Simulation summary

Task: estimate the r2SCAN result for dhcp FeH (element: H).
Answer: mean H–host binding energy -0.01 eV, volume change upon hydrogen uptake relative to the hydrogen-free structure 12.3 %, energy above competing phases after complete H removal 131 meV per atom and absolute value of the relative volume change upon uptake of its hydrogen 12.32 %